Simulation summary

| crystal | space group | case | functional | remark | result |
|---|---|---|---|---|---|
| Cr2Ti2C3N | R-3m, no. 166 | - | GGA-PBEsol | without LO-TO splitting | highest phonon wavenumber at q = 0 (without LO–TO splitting) 715 1/cm |
| FeBiBa2O6 | Fm-3m, no. 225 | at 600 K | r²SCAN+U | - | κ_L 2.7 W m⁻¹ K⁻¹; phonon thermal conductivity of the isotopically pure crystal 2.7 W m⁻¹ K⁻¹; lattice thermal conductivity at a grain size of 100 nm 2.3 W m⁻¹ K⁻¹; phonon thermal diffusivity D_ph 0.95 mm²/s; C_V 2.81 MJ/(m³ K); heat-capacity-weighted mean anharmonic linewidth relative to frequency (%) 7.1 |
| ZnSc4 | I4/mmm, no. 139 | - | r2SCAN meta-GGA | - | Bader volume averaged over Sc sites 19.7 Å³; Bader volume averaged over Zn sites 27.5 Å³ |
| Sc2HfTaRu4 | P4/mmm | - | GGA-PBEsol | - | K_0 204 GPa |
| K2S2O7 | C2/c | - | diffusion Monte Carlo on cohesion (with LDA's fixed nodes) | - | diffusion Monte Carlo cohesive energy 4.22 eV atom⁻¹ |
| LiRhI4O12 | P-1, no. 2 | - | r²SCAN+rVV10 | - | avg. Bader charge (Li) 0.91 e; avg. Bader charge (Rh) 1.50 e; avg. Bader charge (I) 2.70 e; avg. Bader charge (O) -1.10 e |
| LiBH4·H2O | P21/c, no. 14 | (100) facet, H-terminated, with H and H beneath | r²SCAN+rVV10 | - | Δz of surface H (positive away from the slab center) -0.03 angstrom |
| CuLaSe2 | Pmma, no. 51 | - | GGA-PBEsol | - | minimum optical phonon frequency ω_min at the Γ point (imaginary modes negative) 27.16 1/cm |